First-principles data

Si5C3SnGe in Cm
functional: SevenNet-l3i5 (machine-learned potential)
G_H: 48.79 GPa
Hill-averaged Young's modulus: 125.2 GPa
highest phonon frequency at q = 0 for the cell used in the calculation: 794.9 1/cm
VRH Poisson's ratio: 0.283
longitudinal sound speed in the polycrystalline material: 6.169 km/s
v_t (polycrystal): 3.393 km/s

AuHg2BSe2S2 in Pmn21
functional: DFT-r2SCAN
wavenumber of the lowest-lying optical phonon at the Brillouin zone centre (negative if imaginary): 26.76 1/cm

strontium titanate (SrTiO3) in P21/m
functional: DFT-r2SCAN
one-dimensional root-mean-square displacement of oxygen at 0 K: 6.2 pm
one-dimensional root-mean-square displacement of oxygen at room temperature: 10.6 pm
one-dimensional root-mean-square displacement of titanium at 0 K: 3.9 pm
one-dimensional root-mean-square displacement of titanium at room temperature: 7.5 pm
one-dimensional root-mean-square displacement of strontium at 0 K: 4.1 pm
one-dimensional root-mean-square displacement of strontium at room temperature: 9.1 pm

Li2MoOF5 in Cm
functional: r²SCAN+U
effective valence band density of states (300 K): 7.5e+20 cm^-3
energy offset ΔE to the next same-spin valence band: 2.11 eV
magnitude of the VBM offset between spin channels: 2.27 eV

NdZnIn in P63/mmc
functional: DFT-r2SCAN
ρλ product along the least favorable axis: 45.4 ×10⁻¹⁶ Ω m²

Ca2AuTe in Cmcm
functional: r²SCAN+rVV10
Re ε_r at 633 nm wavelength: 8.4
imaginary part of the dielectric function at 633 nm: 2.7

Ag2Au in Immm
functional: DFT-r2SCAN
nearest-neighbour Ag–Ag distance: 2.88 Å
nearest-neighbour Au–Au distance: 2.88 Å

La2CoIr4As3 in P-4m2
functional: DFT-r2SCAN
nearest-neighbour Ir–As distance: 2.44 Å
nearest-neighbour Co–Ir distance: 2.46 Å
nearest-neighbour La–As distance: 3.22 Å